DFT results

Within r²SCAN, Pd2Rh5Ru (I4/mmm) is found to have a mean atoms-in-molecules (AIM) basin volume for Ru of 13.2 Å³, a mean atoms-in-molecules (AIM) basin volume for Rh of 13.9 Å³ and a mean atoms-in-molecules (AIM) basin volume for Pd of 14.6 Å³.